Q: What does r2SCAN+U give for rhombohedral MgMn(CO3)2 [#148]?
A: The rms vibrational amplitude of magnesium along a single axis at T = 298 K is 0.077 angstrom, the rms vibrational amplitude of manganese along a single axis at T = 298 K is 0.081 angstrom, the rms vibrational amplitude of carbon along a single axis at T = 298 K is 0.073 angstrom and the rms vibrational amplitude of oxygen along a single axis at T = 298 K is 0.086 angstrom.

Q: What does r2SCAN+U give for pyrochlore Lu2Mn2O7?
A: The rms vibrational amplitude of lutetium along a single axis at T = 298 K is 0.076 angstrom, the rms vibrational amplitude of manganese along a single axis at T = 298 K is 0.050 angstrom and the rms vibrational amplitude of oxygen along a single axis at T = 298 K is 0.067 angstrom.

Q: What does r²SCAN give for γ-Cu2V2O7?
A: The rms vibrational amplitude of copper along a single axis at T = 298 K is 0.095 angstrom, the rms vibrational amplitude of vanadium along a single axis at T = 298 K is 0.078 angstrom and the rms vibrational amplitude of oxygen along a single axis at T = 298 K is 0.107 angstrom.

Task: estimate the r²SCAN result for trigonal LaHfSbO6 [#163].
Answer: rms vibrational amplitude of lanthanum along a single axis at T = 298 K 0.082 angstrom, rms vibrational amplitude of hafnium along a single axis at T = 298 K 0.072 angstrom, rms vibrational amplitude of antimony along a single axis at T = 298 K 0.064 angstrom and rms vibrational amplitude of oxygen along a single axis at T = 298 K 0.088 angstrom

Task: estimate the r²SCAN result for trigonal ZrSn2O6 [#162].
Answer: rms vibrational amplitude of zirconium along a single axis at T = 298 K 0.058 angstrom, rms vibrational amplitude of tin along a single axis at T = 298 K 0.057 angstrom and rms vibrational amplitude of oxygen along a single axis at T = 298 K 0.071 angstrom

Task: estimate the r²SCAN result for cubic SnGe7 [#215].
Answer: rms vibrational amplitude of tin along a single axis at T = 298 K 0.091 angstrom and rms vibrational amplitude of germanium along a single axis at T = 298 K 0.089 angstrom

Q: What does r2SCAN+rVV10 give for monoclinic Ba3Mg2As4 [#12]?
A: The rms vibrational amplitude of barium along a single axis at T = 298 K is 0.105 angstrom, the rms vibrational amplitude of magnesium along a single axis at T = 298 K is 0.102 angstrom and the rms vibrational amplitude of arsenic along a single axis at T = 298 K is 0.101 angstrom.

Q: What does r²SCAN give for rhombohedral Ca3PtO6 [#148]?
A: The rms vibrational amplitude of calcium along a single axis at T = 298 K is 0.083 angstrom, the rms vibrational amplitude of platinum along a single axis at T = 298 K is 0.063 angstrom and the rms vibrational amplitude of oxygen along a single axis at T = 298 K is 0.088 angstrom.

Q: What does r²SCAN give for triclinic CeHf3O8 [#2]?
A: The rms vibrational amplitude of cerium along a single axis at T = 298 K is 0.061 angstrom, the rms vibrational amplitude of hafnium along a single axis at T = 298 K is 0.060 angstrom and the rms vibrational amplitude of oxygen along a single axis at T = 298 K is 0.080 angstrom.

Task: estimate the r²SCAN result for beta-LiIO3.
Answer: rms vibrational amplitude of lithium along a single axis at T = 298 K 0.150 angstrom, rms vibrational amplitude of iodine along a single axis at T = 298 K 0.119 angstrom and rms vibrational amplitude of oxygen along a single axis at T = 298 K 0.161 angstrom

Task: estimate the r²SCAN result for wurtzite ZnS [P63mc].
Answer: rms vibrational amplitude of zinc along a single axis at T = 298 K 0.102 angstrom and rms vibrational amplitude of sulfur along a single axis at T = 298 K 0.089 angstrom

Task: estimate the r²SCAN result for cubic antiperovskite Ca3SnO.
Answer: rms vibrational amplitude of calcium along a single axis at T = 298 K 0.095 angstrom, rms vibrational amplitude of tin along a single axis at T = 298 K 0.085 angstrom and rms vibrational amplitude of oxygen along a single axis at T = 298 K 0.084 angstrom

Q: What does r²SCAN give for Sc3Ni2Si3 [Cmcm]?
A: The rms vibrational amplitude of scandium along a single axis at T = 298 K is 0.073 angstrom, the rms vibrational amplitude of nickel along a single axis at T = 298 K is 0.079 angstrom and the rms vibrational amplitude of silicon along a single axis at T = 298 K is 0.073 angstrom.

Task: estimate the r²SCAN result for monazite-type SrCrO4.
Answer: rms vibrational amplitude of strontium along a single axis at T = 298 K 0.098 angstrom, rms vibrational amplitude of chromium along a single axis at T = 298 K 0.086 angstrom and rms vibrational amplitude of oxygen along a single axis at T = 298 K 0.122 angstrom

Task: estimate the r²SCAN result for tetragonal Ag2AlBO4 [#82].
Answer: rms vibrational amplitude of silver along a single axis at T = 298 K 0.111 angstrom, rms vibrational amplitude of aluminum along a single axis at T = 298 K 0.071 angstrom, rms vibrational amplitude of boron along a single axis at T = 298 K 0.076 angstrom and rms vibrational amplitude of oxygen along a single axis at T = 298 K 0.089 angstrom

Task: estimate the r²SCAN result for Cs2AsOF5 [I4mm].
Answer: rms vibrational amplitude of cesium along a single axis at T = 298 K 0.163 angstrom, rms vibrational amplitude of arsenic along a single axis at T = 298 K 0.145 angstrom, rms vibrational amplitude of oxygen along a single axis at T = 298 K 0.170 angstrom and rms vibrational amplitude of fluorine along a single axis at T = 298 K 0.181 angstrom

Task: estimate the r2SCAN+rVV10 result for Cu2InAlTe4 [I-4].
Answer: rms vibrational amplitude of copper along a single axis at T = 298 K 0.131 angstrom, rms vibrational amplitude of indium along a single axis at T = 298 K 0.116 angstrom, rms vibrational amplitude of aluminum along a single axis at T = 298 K 0.110 angstrom and rms vibrational amplitude of tellurium along a single axis at T = 298 K 0.106 angstrom

Q: What does r²SCAN give for orthorhombic Ca7IrN6 [#72]?
A: The rms vibrational amplitude of calcium along a single axis at T = 298 K is 0.085 angstrom, the rms vibrational amplitude of iridium along a single axis at T = 298 K is 0.067 angstrom and the rms vibrational amplitude of nitrogen along a single axis at T = 298 K is 0.087 angstrom.

Task: estimate the r²SCAN result for BaAg2Ge2 [I4/mmm].
Answer: rms vibrational amplitude of barium along a single axis at T = 298 K 0.094 angstrom, rms vibrational amplitude of silver along a single axis at T = 298 K 0.123 angstrom and rms vibrational amplitude of germanium along a single axis at T = 298 K 0.102 angstrom

Q: What does r2SCAN+U give for ahlfeldite (NiSeO3·2H2O)?
A: The rms vibrational amplitude of nickel along a single axis at T = 298 K is 0.087 angstrom, the rms vibrational amplitude of hydrogen along a single axis at T = 298 K is 0.166 angstrom, the rms vibrational amplitude of selenium along a single axis at T = 298 K is 0.085 angstrom and the rms vibrational amplitude of oxygen along a single axis at T = 298 K is 0.109 angstrom.

Q: What does r²SCAN give for monoclinic BaSi2O5?
A: The rms vibrational amplitude of barium along a single axis at T = 298 K is 0.100 angstrom, the rms vibrational amplitude of silicon along a single axis at T = 298 K is 0.083 angstrom and the rms vibrational amplitude of oxygen along a single axis at T = 298 K is 0.116 angstrom.

Task: estimate the r2SCAN+U result for trigonal CaFeTeO6 [#149] (remark: Force constants that were fitted to randomly displaced supercells do give a clearly imaginary mode, which these waves may have missed).
Answer: rms vibrational amplitude of calcium along a single axis at T = 298 K 0.087 angstrom, rms vibrational amplitude of iron along a single axis at T = 298 K 0.073 angstrom, rms vibrational amplitude of tellurium along a single axis at T = 298 K 0.068 angstrom and rms vibrational amplitude of oxygen along a single axis at T = 298 K 0.088 angstrom

Q: What does r²SCAN give for monoclinic Ru2SbAs3 [#6]?
A: The rms vibrational amplitude of ruthenium along a single axis at T = 298 K is 0.054 angstrom, the rms vibrational amplitude of antimony along a single axis at T = 298 K is 0.060 angstrom and the rms vibrational amplitude of arsenic along a single axis at T = 298 K is 0.062 angstrom.

Task: estimate the r²SCAN result for tetragonal BaSi2P2 [#105].
Answer: rms vibrational amplitude of barium along a single axis at T = 298 K 0.108 angstrom, rms vibrational amplitude of silicon along a single axis at T = 298 K 0.082 angstrom and rms vibrational amplitude of phosphorus along a single axis at T = 298 K 0.088 angstrom